Sr2GaNbO6 (C2/m), at 600 K; r2SCAN; CV per unit volume 3.17 MJ/(m³ K)
Li₂C₂N₈·2H₂O (P1̄, No. 2), temperature: 300 K; r2SCAN+rVV10; CV per unit volume 1.96 MJ/(m³ K)